First-principles data

[r2SCAN+rVV10] trirutile MgTa2O6(100) covered by cubic BaZrO3(100): interfacial work of separation = 1.48 J m⁻², shortest interatomic distance across the interface = 1.83 angstrom, interface dipole potential step ΔV = -2.04 eV